GFN1-xTB (tight binding) run on delta-titanium mononitride finished: unit cell volume (Z = 4) = 73.40 Å³
optB86b-vdW run on BrCl4Hf (P-1) finished: unit-cell volume = 349.4 Å³, number of atoms in the cell = 12
DFT (r2SCAN) run on Ag2Hg7Nb2Pb5S4 (Pm) finished: volume of the unit cell = 985.2 Å³, number of atoms in the cell = 40, volume per atom = 24.63 Å³
hybrid DFT (HSE06) run on spinel S4Y2Zn finished: volume of the unit cell = 1325 Å³, number of atoms in the cell = 56
revPBE run on ruthenium monosilicide (F-43m) finished: unit cell volume (8 atoms) = 152.8 Å³, volume per atom = 19.10 Å³
DFT (r2SCAN) run on V4W3Fe (P4/mmm) finished: unit cell volume = 112.2 Å³, number of atoms in the cell = 8
Stillinger-Weber (force field) run on zinc(II) sulfide (R3m) finished: conventional cell volume (hexagonal axes) = 473.7 Å³, number of formula units Z = 12
PET-MAD-S 1.6 (machine-learned potential) run on CdHg2MgSe4 (Pm) finished: volume of the conventional unit cell = 229.3 Å³, number of formula units Z = 1, volume per atom = 28.67 Å³
GFN1-xTB (tight binding) run on GeSi (P-3m1) finished: conventional cell volume = 277.0 Å³, number of formula units Z = 6, volume per atom = 23.09 Å³
DFT-LDA run on AsBa2Mg4Sb3 (Cm) finished: volume of the conventional unit cell = 587.2 Å³, number of formula units Z = 2
DFT (PBEsol) run on MgSc2SiSe6 (R-3) finished: cell volume (hexagonal axes, 30 atoms) = 662.6 Å³
MACE-MPA-0 (machine-learned potential) run on Cd6HfO8 (Fm-3m) finished: unit-cell volume = 864.5 Å³, number of atoms in the cell = 60
DFT (r2SCAN) run on AlIn3P2Sb2 (P3m1) finished: unit cell volume = 230.4 Å³, number of formula units Z = 1
MACE-MPA-0 (machine-learned potential) run on HfO6Pb2Sn (Imm2) finished: volume of the conventional unit cell = 313.7 Å³, number of formula units Z = 2
DFT (r2SCAN) run on B4CKN3 (P-6m2) finished: volume of the conventional unit cell (Z = 1) = 121.0 Å³
DFT-LDA run on B6Mo2Ta3W (C2) finished: cell volume = 250.5 Å³, number of formula units Z = 2
DFT (r2SCAN) run on CsAlS2 (C2/c) finished: unit cell volume (Z = 4) = 500.0 Å³
DFT (r2SCAN) run on BaCa (P63/mmc) finished: unit cell volume = 210.8 Å³, number of formula units Z = 2, volume per atom = 52.69 Å³
PET-OMAD-S (machine-learned potential) run on LuMoN3 (Cmcm) finished: cell volume V (Z = 4) = 255.0 Å³
DFT (PBEsol) run on ZrTiO4 (P2/c) finished: unit-cell volume = 153.0 Å³, number of atoms in the cell = 12
DFT (r2SCAN) run on MgHfS2 (P63/mmc) finished: unit-cell volume = 137.1 Å³, number of formula units Z = 2, volume per atom = 17.14 Å³
r2SCAN+rVV10 run on Fe2NiTe2 (Ibam) finished: conventional cell volume (Z = 4) = 403.8 Å³
DFT (PBEsol) run on Br5Li3Tl2 (C2/m) finished: unit cell volume = 532.5 Å³, number of formula units Z = 2
PET-MAD-S 1.6 (machine-learned potential) run on MgCdHgTe3 (Imm2) finished: volume of the conventional unit cell (12 atoms) = 417.4 Å³, volume per atom = 34.78 Å³